kesterite-type CZGSe was studied in HSE06, where its unit cell volume equals 354.3 Å³, its number of formula units Z equals 2 and its volume per atom equals 22.14 Å³. Within r2SCAN+rVV10, CCl3F3Si in C2/m is found to have a unit cell volume (32 atoms) of 642.3 Å³. NaCdBi in F-43m was studied in HSEsol, where its unit cell volume (12 atoms) equals 347.5 Å³ and its volume per atom equals 28.96 Å³. Y2InN3 in Immm was studied in PBE, where its volume of the conventional unit cell equals 170.7 Å³ and its number of atoms in the cell equals 12.